Computed values

DFT (r2SCAN) predicts that a random alloy of Cu2Hg0.5Fe0.5SiS4 (space group Pmn21) has a mixing energy of 3.3 meV atom⁻¹, a regular-solution coefficient of the mixing energy of 0.105 eV per shared site, a D_calc of 4.61 g/cc and a volume expansion relative to Vegard's rule of 0.0 %. DFT (r2SCAN) predicts that a random alloy of Nb0.75Ti0.25NiP (space group Pnma) has a mixing energy of 0.2 meV atom⁻¹, a regular-solution coefficient of the mixing energy of 0.003 eV per shared site, a net spin magnetic moment per atom of 0.00 μB per atom, a D_calc of 7.45 g/cc and a volume expansion relative to Vegard's rule of 0.1 %. DFT (r2SCAN) gives a random alloy of CuAl0.75Ga0.25S2 (space group I-42d) a mixing energy of 0.5 meV atom⁻¹, a regular-solution coefficient of the mixing energy of 0.011 eV per shared site, a D_calc of 3.73 g/cc and a volume expansion relative to Vegard's rule of 0.0 %. DFT (r2SCAN) gives a random alloy of MgSi0.875Ge0.125N2 (space group Pna21) a mixing energy of 2.9 meV atom⁻¹, a regular-solution coefficient of the mixing energy of 0.106 eV per shared site, a D_calc of 3.32 g/cc and a volume expansion relative to Vegard's rule of 0.0 %.